[r2SCAN meta-GGA] Pt2BeGa2Si (space group P-4m2): unit cell volume = 95.04 Å³, number of atoms in the cell = 6
[PET-OMat-S (machine-learned potential)] ZrV2W3Si3 (space group Amm2): cell volume V (18 atoms) = 272.9 Å³, volume per atom = 15.16 Å³
[r2SCAN meta-GGA] CuGdNaI5 (space group No. 2): conventional cell volume = 625.6 Å³, number of formula units Z = 2
[r2SCAN+rVV10] Li4Br3Cl (space group R-3m): volume of the conventional unit cell (hexagonal axes) = 460.6 Å³, number of formula units Z = 3, volume per atom = 19.19 Å³
[r2SCAN meta-GGA] InSc2LuN (space group No. 123): volume of the conventional unit cell = 92.71 Å³, number of atoms in the cell = 5
[PBE+D3(BJ)] As2Se3 (space group No. 14): volume of the unit cell (Z = 4) = 482.0 Å³
[DFT (PBEsol)] AlIn7As8 (space group No. 160): volume of the conventional unit cell (hexagonal axes, 48 atoms) = 1319 Å³, volume per atom = 27.49 Å³
[rev-vdW-DF2] ZrS2 (space group No. 187): unit cell volume = 205.8 Å³, number of formula units Z = 3
[DFT (PBEsol)] Ni2Mo5V (space group No. 115): unit-cell volume = 110.4 Å³, number of formula units Z = 1
[r2SCAN meta-GGA] In2Al3N5 (space group C2): unit cell volume = 244.5 Å³, number of formula units Z = 2
[r2SCAN meta-GGA] GaZnNb4C2 (space group No. 187): cell volume V (Z = 1) = 116.2 Å³
[DFT (PBEsol)] Cs2SiBrI5 (space group I4mm): volume of the unit cell = 707.6 Å³, number of formula units Z = 2
[r2SCAN+D3(BJ)] C10Br8 (space group No. 14): cell volume (36 atoms) = 768.8 Å³
[optB86b-vdW] CdTe: volume of the unit cell (8 atoms) = 280.5 Å³
[r2SCAN meta-GGA] SnTiO4 (space group No. 18): unit cell volume (12 atoms) = 132.5 Å³
[DFT (PBE)] PdPtSi2 (space group No. 123): unit-cell volume (Z = 1) = 58.06 Å³, volume per atom = 14.51 Å³